Calculated properties

Compound & Symmetry & System & Theory & Result \\
\hline
zircon lutetium orthovanadate & - & O 1s core level & DFT-HSE06 & binding energy below the valence band edge 526.45 eV \\
zinc telluride & P6$_4$22, #181 & Zn 2p core level, reference: zinc, in space group 194 & DFT-r2SCAN & binding energy below the valence band edge 1021.89 eV; core-level binding energy shift 0.09 eV; initial-state shift -0.72 eV; relaxation contribution to the binding energy shift 0.81 eV \\